| formula | space group | method | remark | total magnetic moment [μB/formula unit] |
|---|---|---|---|---|
| LiTlPu2O8 | Cmmm | r²SCAN | - | 0.00 |
| hexagonal Lu$_{2}$ScIr$_{2}$Ga$_{3}$ | P$\bar{6}$m2 | PBE | - | 0.00 |
| Mn3Pd4 | C2/m | PBEsol | not the ground state | 13.00 |
| cubic boron antimonide | - | HSE06+D3 | - | 0.00 |
| trigonal NiS$_{2}$O$_{6}$F$_{2}$ | P$\bar{3}$ | r2SCAN+U | the magnetic order is undecided | 2.00 |
| tetragonal Tl$_{3}$AlSe$_{4}$ | I$\bar{4}$2m | r2SCAN+rVV10 | - | 0.00 |
| tetragonal La$_{3}$SnSe$_{3}$ | I4/mmm | r2SCAN+rVV10 | - | 0.00 |
| monoclinic Ni$_{4}$MnO$_{6}$ | C2/m | r2SCAN+U | - | 0.00 |